First-principles data

According to the study of a defect (r2SCAN+rVV10, against HSE06's band edges), oxygen in an interstitial position (O_{i}) in WSe2 (P63/mmc) has an E_form (mid-gap Fermi level, growth conditions favoring the defect) of 2.18 eV and an interstitial formation energy at mid-gap (elemental reference) of -0.32 eV. At the the study of a defect (r2SCAN, against HSE06's band edges) level, hydrogen in an interstitial position (H_{i}) in VK2RbO4 (Pnma) shows an E_form (mid-gap Fermi level, growth conditions favoring the defect) of 0.85 eV. According to the study of a defect (r2SCAN, against HSE06's band edges), N on O's site in MgAl2O4 (R3m) has an E_form (mid-gap Fermi level, growth conditions favoring the defect) of 1.12 eV.